Ag2B2Se3S (C2); HSE06 hybrid DFT; high-frequency dielectric constant 7.34; index of refraction 2.71; n_max − n_min 0.160; electronic zero-frequency reflectivity R(0) 0.212; electronic polarisability 23.7 Å³ per formula unit